trigonal BaMnWO₆ (P312, no. 149), uniaxial strain ∥ [112̄0]: -2% / HSEsol / calculated bandgap energy: 3.65 eV
Ruddlesden–Popper Sr₃Ti₂O₇, +1.6% biaxial (001) strain at constant perpendicular cell length / AK13 / calculated bandgap energy: 2.31 eV; vs experimental value: unstrained Sr3Ti2O7 (layered perovskite, I4/mmm): band gap 3.2 eV
C13H13N3O (Pc) / r2SCAN+rVV10 / me* (DOS): 11 m_0 / effective density of states in the conduction band at 300 K: 9.5e+20 per cm³ / gap to the next-higher conduction band: 0.00 eV / mh: 22 m_0 / hole DOS effective mass: 19 m_0 / VB effective density of states at 300 K: 2.1e+21 per cm³
ε-Mn₄N / r2SCAN / B0: 136 GPa
tetragonal Ga₄Ge₂TeSe (I4̄, no. 82) / HSE06 / calculated bandgap energy: 0.90 eV
orthorhombic Ba₂ZnSb₂ (Ibam, no. 72) / r2SCAN+rVV10 / formation energy: -1.07 eV per atom
Sc5Pt4Cu (P4/mmm) / r2SCAN / Sc 3d projected DOS at the Fermi level (states/eV per Sc atom): 0.53 / Pt 5d projected DOS at the Fermi level (states/eV per Pt atom): 0.21 / Cu 3d projected DOS at the Fermi level (states/eV per Cu atom): 0.11
Ni2Pd8Cu (C2/m) / r2SCAN / Cu quadrupolar coupling constant CQ (absolute value): 0.692 MHz / highest ν_NQR(Cu): 0.371 MHz
LiErSe2 (R-3m) / r2SCAN / lithium electric field gradient (Vzz): 0.01 ×10²¹ V/m² / asymmetry parameter of the electric field gradient at Li: 0.00 / Li quadrupolar coupling constant CQ (absolute value): 0.010 MHz / highest ν_NQR(Li): 0.005 MHz / selenium electric field gradient (Vzz): -0.35 ×10²¹ V/m² / asymmetry parameter of the electric field gradient at Se: 0.00
Bi2Sb4SeTe8 (C2/m), sheet, 1 layer / SevenNet-0+D3(BJ) (machine-learned potential) / cleavage energy Ecl: 0.41 J/m²
orthorhombic Sm(SeO₃)Cl (Pnma, no. 62), Sm-site Mg / r2SCAN with HSE06 band edges (remark: further charges may be stable) / E_ZPL (electron capture, initial charge 0): 4.56 eV / relaxation energy E_rel (electron capture, initial charge 0): 1.52 eV / mean phonon energy ħω for electron capture at q = 0: 30 meV / lower limit of the Huang-Rhys parameter for electron capture at q = 0: 51.1 / classical barrier for nonradiative electron capture in the 0 charge state: 1.51 eV / luminescence peak if a centre of charge 0 captures an electron radiatively: 3.04 eV
fct CoPt, Pt-site Ga, substitution level 1/16 / r2SCAN / D(E) averaged from about 0.4 eV below to about 0.4 eV above EF: 0.800 states/eV per atom / spin polarisation of the electronic states near the Fermi level: -64.76 % / net spin magnetic moment per cell: 38.44 μB / largest local magnetic moment (spin contribution): 2.185 μB